Simulation summary

LaSe2 [Immm] by MACE-MPA-0 (machine-learned potential) → cell volume V 355.3 Å³, number of formula units Z 4
orthorhombic HfO₃Tl₂ [Cmcm] by r²SCAN+rVV10 → cell volume V 437.0 Å³, number of formula units Z 4
orthorhombic FGeN [Cmc2₁] by r²SCAN+rVV10 → cell volume V 151.7 Å³, number of formula units Z 4, volume per atom 12.64 Å³
tetragonal GeO₄Ti [P-42₁m] by rigid-ion Morse (force field) → cell volume V (Z = 2) 119.1 Å³
hexagonal C₈Cr₇Ru₆ [P6/m] by PBE → cell volume V 220.7 Å³, number of formula units Z 1
monoclinic BiCsSnTe₃ [P2₁/m] by r²SCAN+rVV10 → cell volume V (Z = 2) 490.9 Å³, volume per atom 40.91 Å³
monoclinic Ge₂MoSi₄Ta₂ [C2] by PBEsol → cell volume V (Z = 2) 260.3 Å³
orthorhombic Ge₆MoW₂ [C222] by r²SCAN+D3(BJ)-ATM → cell volume V (Z = 2) 268.4 Å³, volume per atom 14.91 Å³
orthorhombic lanthanum rhodium oxide by SCAN → cell volume V 249.2 Å³, number of atoms in the cell 20
monoclinic AgAl [P2/m] by PBEsol → cell volume V (Z = 3) 97.06 Å³
orthorhombic MgS₄SeZn₄ [Imm2] by MACE-MPA-0 (machine-learned potential) → cell volume V 429.5 Å³, number of formula units Z 2
trigonal Al₃InN₄ [P3m1] by LDA → cell volume V 91.00 Å³, number of formula units Z 1
D022 tantalum trialuminide by MACE-MPA-0 (machine-learned potential) → cell volume V 122.3 Å³, number of formula units Z 2, volume per atom 15.28 Å³
tetragonal Ge₂LaPdZn [I-4m2] by r²SCAN+SOC → cell volume V (Z = 2) 193.4 Å³
ZrVRu2 [P4/mmm] by SCAN+rVV10 → cell volume V (4 atoms) 60.51 Å³
double perovskite Ba₂InO₆Sb by r2SCAN → cell volume V 570.9 Å³, number of formula units Z 4